DFT results

## YZrSb (#139)
r2SCAN results
unit cell volume: 305.0 Å³
number of formula units Z: 4

## TiMo2Cr (P4/mmm)
HSE06 results
conventional cell volume (Z = 1): 57.80 Å³
volume per atom: 14.45 Å³